Simulation summary

* YSc2B6 (space group P6/mmm, #191): r²SCAN absorption of a small sphere in water (400 to 700 nm) 14 μm²/μm³, absorption of a small sphere in water (700 to 1350 nm) 14 μm²/μm³
* calcium monoaluminate-II, calculated at 300 K: r²SCAN lattice thermal conductivity (a) 2.6 W/(m K), lattice thermal conductivity (b) 2.6 W/(m K), lattice thermal conductivity (c) 2.7 W/(m K)
* Zn2GaPN4 (space group Pmn21): HSE06 volume 10.6 Å³ per atom
* KCdSb (space group P4/nmm, #129): r2SCAN+rVV10 electrons per atom (filled shells, K 3p) 6.0, band centre from the valence band top (filled shells, K 3p) -14.91 eV, electrons per atom (filled shells, Cd 4d) 10, band centre from the valence band top (filled shells, Cd 4d) -9.05 eV, electrons per atom (filled shells, Sb 5s) 1.8, band centre from the valence band top (filled shells, Sb 5s) -8.98 eV
* Y4O4S3 (space group Amm2, #38): r²SCAN energy above hull 27 meV/atom, cohesive energy 6.51 eV/atom, density 4.61 g/cm³
* ZrTi3C2Se2 (space group P3m1, #156): r²SCAN calculated band gap 0.00 eV
* Sr3Au3Sn2 (space group Cmcm): r²SCAN mean Bader charge (Sr) 1.38 e, mean Bader charge (Au) -1.24 e, mean Bader charge (Sn) -0.21 e
* LaPd4In2 (space group I4/mmm, #139): PBEsol lowest optical phonon at the zone centre (negative if imaginary) 68.36 cm⁻¹